r2SCAN meta-GGA gives Sr2LaSi4 [Immm, orthorhombic] a modulus of elasticity in shear of 41.8 GPa, a Young's modulus E of 101 GPa, a lateral contraction ratio ν of 0.21, a density of 4.09 g cm⁻³, a modulus of hydrostatic compression of 58.3 GPa and a Ranganathan–Ostoja-Starzewski anisotropy index of 0.21.
r2SCAN+U gives CuFeAlO4 [P4122] a modulus of elasticity in shear of 74.7 GPa, a Young's modulus E of 197 GPa, a lateral contraction ratio ν of 0.32, a density of 5.02 g cm⁻³, a modulus of hydrostatic compression of 177 GPa and a Ranganathan–Ostoja-Starzewski anisotropy index of 0.66.